| Formula | Symmetry | Theory | Net moment [μB/formula unit] |
|---|---|---|---|
| Ba3Ag2O4Br2 | I4/mmm | r2SCAN+rVV10 | 0.00 |